DFT results

Calculations on orthorhombic Ti<sub>5</sub>Ge<sub>2</sub>As<sub>2</sub> [Cmce] with r2SCAN yield an energy above the hull (EAH) of 0.0 meV per atom, a crystal binding energy relative to isolated atoms of 5.01 eV atom⁻¹, a DOS at the Fermi level of 0.33 per eV per atom, a band-structure Sommerfeld coefficient γ<sub>band</sub> of 7.11 mJ/(mol K²) and a ρ<sub>calc</sub> of 6.09 g/cm3.
With r²SCAN+rVV10, we obtain for monoclinic Gd(NO<sub>3</sub>)(OH)<sub>2</sub> [P2<sub>1</sub>] a phonon entropy S<sub>ph</sub>(50 K) of 11.7 J/(mol K), a phonon entropy S<sub>ph</sub>(100 K) of 39.6 J/(mol K), a phonon entropy S<sub>ph</sub>(200 K) of 96.3 J/(mol K), a phonon entropy S<sub>ph</sub>(298 K) of 144.0 J/(mol K), a phonon entropy S<sub>ph</sub>(600 K) of 254.7 J/(mol K) and a phonon entropy S<sub>ph</sub>(1000 K) of 351.0 J/(mol K).
With r2SCAN, we obtain for orthorhombic Li<sub>2</sub>HgPb<sub>5</sub> [Cmcm] an energy above the hull (EAH) of 39 meV per atom, a crystal binding energy relative to isolated atoms of 2.35 eV atom⁻¹, a DOS at the Fermi level of 0.39 per eV per atom, a band-structure Sommerfeld coefficient γ<sub>band</sub> of 7.44 mJ/(mol K²), a ρ<sub>calc</sub> of 9.85 g/cm3 and a ΔE<sub>f</sub> with SOC of -0.151 eV atom⁻¹.
With PBEsol+DMFT, we obtain for monoclinic Ni<sub>2</sub>Ge<sub>2</sub>TeSe [P2<sub>1</sub>] an electronic specific heat coefficient of 3.996 mJ/(mol K²).
Calculations on rhombohedral Ti<sub>8</sub>Nb<sub>6</sub>Al [R-3] with r2SCAN yield an energy above the hull (EAH) of 78 meV per atom, a crystal binding energy relative to isolated atoms of 5.31 eV atom⁻¹, a DOS at the Fermi level of 0.93 per eV per atom, a band-structure Sommerfeld coefficient γ<sub>band</sub> of 32.7 mJ/(mol K²) and a ρ<sub>calc</sub> of 6.14 g/cm3.
With r2SCAN, we obtain for Mn4GeP [Pnma] an energy above the hull (EAH) of 4 meV per atom, a crystal binding energy relative to isolated atoms of 3.75 eV atom⁻¹, a DOS at the Fermi level of 0.30 per eV per atom, a band-structure Sommerfeld coefficient γ<sub>band</sub> of 4.32 mJ/(mol K²) and a ρ<sub>calc</sub> of 6.47 g/cm3.
With r2SCAN, we obtain for orthorhombic Y<sub>4</sub>IrSn<sub>3</sub> [Pmm2] an energy above the hull (EAH) of 87 meV per atom, a crystal binding energy relative to isolated atoms of 4.98 eV atom⁻¹, a DOS at the Fermi level of 0.66 per eV per atom, a band-structure Sommerfeld coefficient γ<sub>band</sub> of 12.48 mJ/(mol K²), a ρ<sub>calc</sub> of 7.19 g/cm3 and a ΔE<sub>f</sub> with SOC of -0.805 eV atom⁻¹.
Calculations on tetragonal BaZnP<sub>2</sub> [I4/mmm] with r2SCAN yield an energy above the hull (EAH) of 165 meV per atom, a crystal binding energy relative to isolated atoms of 3.31 eV atom⁻¹, a DOS at the Fermi level of 0.15 per eV per atom, a band-structure Sommerfeld coefficient γ<sub>band</sub> of 1.44 mJ/(mol K²) and a ρ<sub>calc</sub> of 4.82 g/cm3.